Calculated properties

Calculations on Ag6SnSO8 (I41/amd, #141) with DFT (PBEsol) yield a cell volume V of 902.3 Å³ and a number of formula units Z of 4.
With DFT (r2SCAN), we obtain for LuCu2ScS4 (Pmc21) a unit-cell volume (Z = 2) of 300.0 Å³ and a volume per atom of 18.75 Å³.
Calculations on Ba4CoFeN4 (Cm) with hybrid DFT (HSE06) yield a unit-cell volume (20 atoms) of 426.4 Å³.
Calculations on the calcium magnesium iron telluride CaMgFeTe3 (Pm, #6) with DFT (r2SCAN) yield a cell volume V (12 atoms) of 348.2 Å³.
Calculations on Be2STe (I-42d, #122) with hybrid DFT (HSE06) yield a unit cell volume (16 atoms) of 287.2 Å³.
Calculations on tetragonal Heusler Rh2FeSn with r²SCAN0 yield a conventional cell volume of 117.8 Å³ and a number of atoms in the cell of 8.
With DFT (r2SCAN), we obtain for NaBaSrO6At (F-43m, #216) a unit cell volume of 590.9 Å³ and a number of atoms in the cell of 40.
Calculations on the vanadium tungsten phosphide V2W15P3 (Amm2, #38) with DFT (r2SCAN) yield a volume of the unit cell (40 atoms) of 610.0 Å³.
Calculations on FeSi-type AlPt with EAM (force field) yield a volume of the conventional unit cell of 122.5 Å³ and a number of atoms in the cell of 8.
With BEEF-vdW, we obtain for Y2ScNi2 intermetallic (R-3, #148) a conventional cell volume (hexagonal axes) of 961.2 Å³, a number of atoms in the cell of 45 and a volume per atom of 21.36 Å³.
With DFT (r2SCAN), we obtain for Al3PAs2 (P3m1, #156) a unit cell volume (Z = 1) of 132.2 Å³ and a volume per atom of 22.04 Å³.
Calculations on TaNbN2 (Imm2) with DFT (r2SCAN) yield a unit cell volume (8 atoms) of 86.56 Å³.
Calculations on BiSb3S4F4 (Pm, #6) with DFT-LDA yield a cell volume (Z = 1) of 210.1 Å³.
Calculations on the niobium ruthenium boride Nb3Ru5B2 (P4/mbm, #127) with DFT (r2SCAN) yield a unit cell volume of 265.4 Å³, a number of formula units Z of 2 and a volume per atom of 13.27 Å³.
Calculations on the potassium zinc zirconium selenide K2ZnZrSe4 (Cm, #8) with r²SCAN+rVV10 yield a cell volume of 417.3 Å³ and a number of atoms in the cell of 16.
Calculations on LaMg3 intermetallic (Fm-3m, #225) with PET-OMAD-S (machine-learned potential) yield a unit cell volume of 416.2 Å³ and a number of atoms in the cell of 16.